DFT results

With HSE06, we obtain for Fe substituting for Cd (Fe_Cd) in BiCdS2Br (C2/m) (site 2a at 0 0 0) a (4+/3+) defect level above the top of the valence band of 0.30 eV, a (4+/3+) defect level below the bottom of the conduction band of 2.28 eV, a (3+/+) defect level above the top of the valence band of 0.40 eV, a (3+/+) defect level below the bottom of the conduction band of 2.18 eV, a (+/0) defect level above the top of the valence band of 0.74 eV and a (+/0) defect level below the bottom of the conduction band of 1.84 eV.
Calculations on Pd substituting for Si (Pd_Si) in glassy Si3N4 (mean over sites) with HSE06 (remark: this method failed its lab check in oxides; a learned potential made the glass; the carrier often lies away from the defect) yield a (+/0) defect level above the top of the valence band of 0.47 eV and a (+/0) defect level below the bottom of the conduction band of 3.74 eV.
Calculations on F substituting for S (F_S) in CuAlGeS4 (I-4) with HSE06 yield a (+/0) defect level above the top of the valence band of 1.23 eV, a (+/0) defect level below the bottom of the conduction band of 1.75 eV, a (0/−) defect level above the top of the valence band of 1.53 eV and a (0/−) defect level below the bottom of the conduction band of 1.44 eV.
Calculations on Cu vacancy in Cu6Hg3As4S12 (R3) (site 9b at 0.03 0.6 0) with r2SCAN with HSE06 band edges yield a (0/−) defect level above the top of the valence band of 0.04 eV and a (0/−) defect level below the bottom of the conduction band of 1.21 eV.
Calculations on O substituting for Sb (O_Sb) in aluminum antimonide with HSE06 (remark: further charges may be stable) yield a (+/−) defect level above the top of the valence band of 0.81 eV and a (+/−) defect level below the bottom of the conduction band of 0.96 eV.
Calculations on F on O's site in Ba3(PO4)2 (R-3m) (site 6c at 0 0 0.33) with DD-RSH-CAM yield a (+/−) defect level above the top of the valence band of 6.33 eV and a (+/−) defect level below the bottom of the conduction band of 2.72 eV.
Calculations on a pair made of a H interstitial and a missing O atom (H_i–V_O) in rutile germanium dioxide with HSE06 (remark: the atom fills the vacancy; at or just beyond a band edge in HSE06) yield a (+/−) defect level above the top of the valence band of 4.02 eV and a (+/−) defect level below the bottom of the conduction band of -0.28 eV.
With r2SCAN with HSE06 band edges, we obtain for vanadium substituting for Ta in Sr4Ta2O9 (P6_3/m) (remark: further charges may be stable) a (+/0) defect level above the top of the valence band of 1.21 eV, a (+/0) defect level below the bottom of the conduction band of 4.68 eV, a (0/−) defect level above the top of the valence band of 3.99 eV, a (0/−) defect level below the bottom of the conduction band of 1.90 eV, a (−/2−) defect level above the top of the valence band of 5.01 eV and a (−/2−) defect level below the bottom of the conduction band of 0.88 eV.